[PBEsol] CoGe3Pt3Si (space group Pm, No. 6): conventional cell volume = 119.5 Å³, number of atoms in the cell = 8, volume per atom = 14.94 Å³
[r²SCAN] InGa2N3 (space group Imm2): conventional cell volume (Z = 2) = 151.7 Å³
[HSEsol] C6Cr23 (space group Fm-3m, No. 225): conventional cell volume (Z = 4) = 1336 Å³, volume per atom = 11.52 Å³
[PBEsol] In5Ga2Sb7 (space group R3m): conventional cell volume (hexagonal axes, 42 atoms) = 1383 Å³
[PBEsol] TeYZr (space group P4/nmm, No. 129): conventional cell volume (Z = 2) = 144.3 Å³
[PET-OMat-S (machine-learned potential)] AgTaZr (space group P4/nmm, No. 129): conventional cell volume = 116.9 Å³, number of atoms in the cell = 6, volume per atom = 19.49 Å³
[r²SCAN] B12ClH12K3 (space group R-3m, No. 166): conventional cell volume (hexagonal axes, Z = 3) = 929.9 Å³
[PBEsol] Ag2AlTe4Zn (space group Aem2, No. 39): conventional cell volume = 940.1 Å³, number of formula units Z = 4, volume per atom = 29.38 Å³
[LDA] Al4InRhSc (space group P4/mmm, No. 123): conventional cell volume (7 atoms) = 119.9 Å³
[SCAN+rVV10] potassium niobate (KNbO3) (space group Pm-3m, No. 221): conventional cell volume = 63.26 Å³, number of formula units Z = 1
[rev-vdW-DF2] GeSb2Sc2Te7 (space group P-3m1, No. 164): conventional cell volume (12 atoms) = 368.4 Å³
[HSE06] IrCuAl4 (space group P4/mcc): conventional cell volume (12 atoms) = 187.9 Å³, volume per atom = 15.66 Å³